Tl3SbS3 (R3m), electrons
functional: r2SCAN with spin–orbit coupling
highest power factor over relaxation time (300 K): 8.1 ×10¹⁰ W/(m K² s)
highest power factor over relaxation time (600 K): 24 ×10¹⁰ W/(m K² s)
highest power factor over relaxation time (900 K): 40 ×10¹⁰ W/(m K² s)

monoclinic Ho2Mn2Fe2Si2CN (#12), double counting: fixed, kelvin: 600
functional: PBEsol+DMFT at 600 K with a fixed double counting, paramagnetic
remark: 4f levels left out; 4f moments left out
paramagnet's gap by DMFT: 0.0 eV
paramagnet's largest lasting local moment along one axis by DMFT: 2.13 μB
largest instantaneous local moment along one axis by DMFT: 2.79 μB